Calculated properties

r2SCAN+rVV10 run on rhombohedral HgPbTl2Br6 (R3) finished: NN Hg–Br separation = 2.76 Å, NN Pb–Br separation = 2.95 Å, NN Tl–Br separation = 3.29 Å
r²SCAN run on monoclinic AlAu3Sr3 (C2/m) finished: NN Au–Al separation = 2.57 Å, shortest Au–Au distance = 2.91 Å, NN Sr–Au separation = 3.21 Å
r²SCAN run on tetragonal RhNi2Fe (I-4m2) finished: NN Fe–Ni separation = 2.55 Å, NN Fe–Rh separation = 2.55 Å, shortest Ni–Ni distance = 2.55 Å
r²SCAN run on tetragonal PuLaLi2F8 (I-4) finished: NN Li–F separation = 1.90 Å, NN Pu–F separation = 2.36 Å, NN La–F separation = 2.40 Å
r²SCAN run on monoclinic Y3LuS4 (C2/m) finished: NN Lu–S separation = 2.69 Å, NN Y–S separation = 2.75 Å
r2SCAN+rVV10 run on triclinic C18H19NO (P-1) finished: NN H–O separation = 0.99 Å, NN C–H separation = 1.08 Å, NN C–N separation = 1.28 Å, shortest C–C distance = 1.38 Å
r2SCAN+rVV10 run on triclinic C12H8F3N3O (P-1) finished: NN H–N separation = 1.02 Å, NN C–H separation = 1.08 Å, NN C–O separation = 1.23 Å, NN C–N separation = 1.33 Å, NN C–F separation = 1.34 Å, shortest C–C distance = 1.38 Å
r2SCAN+rVV10 run on monoclinic Sn4BiS7 (Cm) finished: NN Sn–S separation = 2.53 Å, NN Bi–S separation = 2.65 Å
r²SCAN run on trigonal AlMnVC (P-3m1) finished: NN Mn–C separation = 1.98 Å, NN V–C separation = 2.01 Å, NN Mn–Al separation = 2.69 Å
r2SCAN+rVV10 run on C11H17N5O5 (C2) finished: NN H–O separation = 0.97 Å, NN H–N separation = 1.01 Å, NN C–H separation = 1.08 Å, NN C–N separation = 1.32 Å, shortest C–C distance = 1.39 Å, NN C–O separation = 1.40 Å
r²SCAN run on tetragonal NbHfGe2Sb2 (P4mm) finished: shortest Ge–Ge distance = 2.66 Å, NN Nb–Ge separation = 2.77 Å, NN Hf–Ge separation = 2.84 Å, NN Nb–Sb separation = 2.90 Å, NN Hf–Sb separation = 2.93 Å
r2SCAN+rVV10 run on K2CuVSe4 (Fddd) finished: NN V–Se separation = 2.29 Å, NN Cu–Se separation = 2.40 Å, NN K–Se separation = 3.35 Å
r²SCAN run on MgNbN2 (I41/amd) finished: NN Mg–N separation = 2.15 Å, NN Nb–N separation = 2.15 Å
r²SCAN run on CaMgSi (F-43m) finished: NN Ca–Si separation = 2.92 Å, NN Mg–Si separation = 2.92 Å
r2SCAN+U run on layered LiCrO2 (R-3m) finished: NN Cr–O separation = 2.00 Å, NN Li–O separation = 2.12 Å
r2SCAN+rVV10 run on PtTe5 (Cmmm) finished: NN Pt–Te separation = 2.68 Å, shortest Te–Te distance = 2.99 Å
r²SCAN run on rhombohedral Hf2PSe (R3m) finished: NN Hf–P separation = 2.53 Å, NN Hf–Se separation = 2.78 Å
r²SCAN run on monoclinic La4B2N5 (C2/m) finished: NN B–N separation = 1.47 Å, NN La–N separation = 2.47 Å
r²SCAN run on tetragonal Mg3CaGeN4 (I41/a) finished: NN Ge–N separation = 1.86 Å, NN Mg–N separation = 1.98 Å, NN Ca–N separation = 2.54 Å
r²SCAN run on tetragonal Ir4FeLa2Ge3 (P-4m2) finished: NN Ir–Ge separation = 2.49 Å, NN Fe–Ir separation = 2.50 Å, NN La–Ir separation = 3.24 Å
r2SCAN+rVV10 run on triclinic C13H9NO3 (P-1) finished: NN C–H separation = 1.07 Å, shortest C–C distance = 1.20 Å, NN C–O separation = 1.20 Å, NN C–N separation = 1.37 Å
r²SCAN run on orthorhombic Ni3SiP (Pmc21) finished: NN Ni–P separation = 2.15 Å, NN Ni–Si separation = 2.25 Å
r2SCAN+rVV10 run on tetragonal Bi4Cu2YLa (P4mm) finished: NN Cu–Bi separation = 2.73 Å, NN Y–Cu separation = 3.19 Å, shortest Bi–Bi distance = 3.20 Å, NN La–Bi separation = 3.32 Å
r²SCAN run on cubic V2CuSe4 (Fd-3m) finished: NN Cu–Se separation = 2.36 Å, NN V–Se separation = 2.54 Å